Calculated properties

Compound  Symmetry  Functional  Result
fcc silver  -  GFN1-xTB (tight binding)  unit cell volume (4 atoms) 75.71 Å³
β-GaS  P63/mmc  DFT-PBE  unit cell volume 202.8 Å³; number of formula units Z 4
Ca2LiAl3  C2/m  SevenNet-0 (machine-learned potential)  unit cell volume 264.3 Å³; number of formula units Z 2
AsPTe3  C2/m  HSE06+D3(BJ)  unit cell volume (Z = 4) 499.2 Å³
chalcopyrite CuTlTe₂  -  DFT-PBEsol  unit cell volume (16 atoms) 489.7 Å³
SnSiTe₃  C2/m  r2SCAN+rVV10  unit cell volume 653.4 Å³; number of atoms in the cell 20
BaCdSbF  P4/nmm  DFT-PBE  unit cell volume 213.7 Å³; number of atoms in the cell 8; volume per atom 26.72 Å³
TiNbZn₄  F-43m  PET-MAD-S 1.6 (machine-learned potential)  unit cell volume (Z = 4) 351.4 Å³; volume per atom 14.64 Å³
Ta₃V₄C₅As₃  P3m1  DFT-r2SCAN  unit cell volume (15 atoms) 193.0 Å³
YVSe4  I41/a  DFT-PBEsol  unit cell volume (Z = 4) 580.9 Å³
SrGa₂HfO₆  Imm2  DFT-PBEsol  unit cell volume 223.0 Å³; number of formula units Z 2
ZrTi₂VSi₄  Pmmm  DFT-PBE  unit cell volume 120.7 Å³; number of formula units Z 1
CdSb2  I4122  r2SCANh  unit cell volume 383.4 Å³; number of formula units Z 4
Y3PdNiCuSi3  P-6  TM  unit cell volume 155.7 Å³; number of formula units Z 1
BaZnAg3  I4mm  DFT-r2SCAN  unit cell volume (10 atoms) 239.4 Å³
ZrTiC₂  P4/mmm  DFT-PBE  unit cell volume 46.77 Å³; number of formula units Z 1
CsRbAgBi  Ama2  DFT-r2SCAN  unit cell volume (Z = 4) 677.7 Å³; volume per atom 42.35 Å³
phosphorus trifluoride (PF₃)  P6₃mc  HSE06+D3  unit cell volume 151.9 Å³; number of formula units Z 2
TiZrSnSe6  R3  rVV10  unit cell volume (hexagonal axes, 27 atoms) 686.1 Å³
AlCu₇  P2/m  EAM (force field)  unit cell volume (Z = 1) 99.28 Å³; volume per atom 12.41 Å³
VSnS₄  P2/m  PBE+D3(BJ)  unit cell volume 116.9 Å³; number of atoms in the cell 6
ZnAl₃AsSe₄  P1  PET-MAD-S 1.6+D3(BJ) (machine-learned potential)  unit cell volume (9 atoms) 211.6 Å³
magnesium telluride (MgTe)  F-43m  PET-MAD-S 1.6+D3(BJ) (machine-learned potential)  unit cell volume 264.6 Å³; number of formula units Z 4; volume per atom 33.07 Å³
Au3Cu  Pm-3m  MS2  unit cell volume 63.31 Å³; number of atoms in the cell 4